SrLaZr2O6 (I-42m), on the lattice of SrLaTi2O6; r²SCAN+rVV10; near-Fermi-level density of states (DOS, window half-width ≈ 0.2 eV): 0.281 states/eV per atom
tetragonal BaPt2S3 (P4_12_12); r²SCAN; G-modulus: 19.8 GPa; tensile modulus: 54.4 GPa; Poisson ratio: 0.37; calculated density: 7.60 g/cm³; bulk modulus under hydrostatic loading: 71.7 GPa; universal anisotropy index A^U: 2.4
orthorhombic MnF5 (Pbcm); r²SCAN+U+rVV10; 3d-projected electron count per Mn site in the occupied bands: 4.5; band center ε_3d − E_VBM of occupied Mn states: -4.29 eV; 2p-projected electron count per F site in the occupied bands: 5.4; band center ε_2p − E_VBM of occupied F states: -2.44 eV
Bi6GeSe10 (R-3m); r²SCAN + SOC (remark: The undoped crystal's own electrons and holes change the coefficient by 10 μV/K or more up to 10¹⁸ per cm³ at 300 K, up to 10¹⁹ at 600 K and up to 10²⁰ at 900 K, and the second set's often at heavier doping and lower temperature too. Those values, of which some even have their sign reversed, hang on the gap, and on giving electrons and holes the same relaxation time. r2SCAN usually makes a gap too narrow. HSE06 gives these bands a gap of 0.18 eV); undoped thermopower at 300 K with ∇T along a: -74 uV/K; undoped thermopower at 600 K with ∇T along a: -81 uV/K; undoped thermopower at 900 K with ∇T along a: -85 uV/K
HfFeRh4Zn2 (P4/mmm); r²SCAN; 3d-projected electron count per Zn site in the occupied bands: 10; occupied Zn 3d band centre relative to E_F: -6.95 eV
tetragonal ordered Zr0.8Ti0.2N (I4/m); r²SCAN; G-modulus: 158 GPa; tensile modulus: 395 GPa
ScAsSe3 (P21/m); PET-OMAD-S+D3(BJ) (machine-learned potential); bulk elastic modulus: 43 GPa
L12 CoPt3; PBE+D3; bulk elastic modulus: 254 GPa
tetragonal Rh2Zn2B (P4/mbm); r²SCAN; Rh-4d N(E_F) per eV per Rh atom: 0.28; Zn-3d N(E_F) per eV per Zn atom: 0.010; B-2p N(E_F) per eV per B atom: 0.14
orthorhombic Co2Ir (Cmcm); r²SCAN; calculated electronic band gap E_g with SOC included: 0.00 eV
trigonal RhPd2 (P-3m1); GGA-PBEsol; formation energy from the elements: 0.06 eV atom⁻¹
ordered Hf0.5Zr0.5O2 (Pc), missing zirconium atom, ordered alloy structure; r²SCAN (remark: v_Zr(0) can rearrange into a lower defect; the host may rearrange around v_Zr(0); the host may rearrange around v_Zr(-1); v_Zr can rearrange into a lower defect); ε(0/-) − E_v: 0.65 eV
C10H28Cl2N2O2S2 (P-1); r²SCAN+rVV10; ΔE_hull: 99 meV/atom; E_coh: 3.96 eV atom⁻¹; calculated density: 1.40 g/cm³
monoclinic Sc4AsP2Se (P2/m); r²SCAN; real part of the dielectric function at 633 nm: 8.6; imaginary part of the dielectric constant at a wavelength of 633 nm: 8.7
P21/m ZrTe3(001) on F-43m CdTe(110); r²SCAN+rVV10; shortest nearest-neighbour distance across the interface: 3.68 Å; interface dipole Δ: 0.01 eV
orthorhombic TlCdGaF6 (Imma); r²SCAN; ΔE_hull: 27 meV/atom; E_coh: 3.81 eV atom⁻¹; calculated density: 6.02 g/cm³; formation energy with SOC: -2.538 eV atom⁻¹